## Mg4RhNi (I422, No. 97)
GGA-PBEsol results
remark: doubtful
DOS within ~0.2 eV of EF: 0.494 states/eV per atom

## ordered Hf0.5Zr0.5RuSb (P-4m2, No. 115)
LDA results
DOS within ~0.2 eV of EF: 1.340 states/eV per atom

## SrCoRuGe2 (I-4m2, No. 119), (100) face, thickness t = 4.1 Å
GGA-PBEsol results
DOS within ~0.2 eV of EF: 0.963 states/eV per atom
spin polarization P close to the Fermi level: -38.23 %

## MnGaSi (I4/mmm), +2% biaxial strain in the (001) plane, other dimensions held
HISS results
DOS within ~0.2 eV of EF: 0.165 states/eV per atom
E(ε) − E(0): 12.77 meV atom⁻¹
average in-plane stress (tensile positive): 7.533 GPa

## Mo2Ag2Cu (I4mm, No. 107), [001] axis strained uniaxially by +2.4%
mBEEF results
DOS within ~0.2 eV of EF: 0.680 states/eV per atom

## U2Hf (P6/mmm, No. 191)
GGA-PBEsol results
DOS within ~0.2 eV of EF: 1.764 states/eV per atom
⟨vF⟩: 2.121 10⁵ m/s
Hill shear modulus: 104.1 GPa
E_VRH: 246.5 GPa
elastic constant C11: 264.9 GPa
elastic constant C12: 97.31 GPa

## PdIn2 (I4/mcm)
vdW-DF-cx results
remark: doubtful
DOS within ~0.2 eV of EF: 0.377 states/eV per atom

## Cr6PdPtN2 (Fm-3m), +6.75% shear strain between [001] and [110]
AM05 results
DOS within ~0.2 eV of EF: 1.438 states/eV per atom
largest atomic spin magnetic moment: 0.000 Bohr magnetons

## ScPdSn (P63mc, No. 186)
HSE results
remark: doubtful
DOS within ~0.2 eV of EF: 0.484 states/eV per atom

## CaCu2Si (R-3m)
GGA-PBEsol results
DOS within ~0.2 eV of EF: 0.343 states/eV per atom
⟨vF⟩: 6.884 10⁵ m/s
Hill shear modulus: 39.65 GPa
E_VRH: 100.9 GPa
elastic constant C11: 200.6 GPa
elastic constant C12: 57.80 GPa

## Mo3Ru2Cu3 (P-4m2, No. 115)
GGA-PBEsol results
DOS within ~0.2 eV of EF: 0.836 states/eV per atom
Hill shear modulus: 65.88 GPa
E_VRH: 181.7 GPa
elastic constant C11: 273.7 GPa
elastic constant C12: 233.2 GPa
elastic constant C13: 228.3 GPa

## Zr4TaN4 (I4/m, No. 87), biaxially strained by +3% in the (001) plane, cell otherwise fixed
r²SCAN results
DOS within ~0.2 eV of EF: 0.332 states/eV per atom
E(ε) − E(0): 41.90 meV atom⁻¹
average in-plane stress (tensile positive): 16.06 GPa

## CaMgAu2 (P4/mmm, No. 123)
HSE results
DOS within ~0.2 eV of EF: 0.353 states/eV per atom
⟨vF⟩: 8.529 10⁵ m/s
Hill shear modulus: 25.27 GPa
E_VRH: 66.84 GPa
elastic constant C11: 78.07 GPa
elastic constant C12: 56.17 GPa

## Nb2RuAl3 (P63/mmc, No. 194), (10-10) face, thickness t = 8.9 Å
r²SCAN+SOC results
DOS within ~0.2 eV of EF: 0.583 states/eV per atom

## AuSnBi (F-43m, No. 216)
rev-vdW-DF2 results
remark: doubtful
DOS within ~0.2 eV of EF: 0.407 states/eV per atom

## Nb2AlN (P63/mmc, No. 194), (10-10) in-plane biaxial strain of -1.2%
BEEF-vdW results
DOS within ~0.2 eV of EF: 0.276 states/eV per atom